{"compound": "Ho2Sb5", "space_group": "P2_1/m", "method": "r2SCAN+rVV10", "conventional cell volume [Å³]": 777.0, "number of formula units Z": 4}
{"compound": "CsLa4Ni9ZnGe10", "space_group": "Cc", "method": "r2SCAN", "conventional cell volume (Z = 4) [Å³]": 1872, "volume per atom [Å³]": 18.72}
{"compound": "BiSbS2Br2", "space_group": "Pmn2_1", "method": "PET-OMat-S+D3(BJ) (machine-learned potential)", "conventional cell volume [Å³]": 318.1, "number of formula units Z": 2}
{"compound": "KBiS2", "space_group": "R3m", "method": "PBEsol+D3(BJ)", "conventional cell volume (hexagonal axes, Z = 3) [Å³]": 306.7}
{"compound": "GaB3As3Sb", "space_group": "P3m1", "method": "HSE06", "conventional cell volume (8 atoms) [Å³]": 134.5}
{"compound": "KAlSi", "space_group": "P-6m2", "method": "PBEsol+D3(BJ)", "conventional cell volume (Z = 1) [Å³]": 79.88}
{"compound": "Ba4La4SbAs3", "space_group": "Amm2", "method": "HSEsol", "conventional cell volume [Å³]": 808.4, "number of atoms in the cell": 24, "volume per atom [Å³]": 33.68}
{"compound": "MgCd2Te3", "space_group": "Cc", "method": "r2SCAN", "conventional cell volume (24 atoms) [Å³]": 833.8}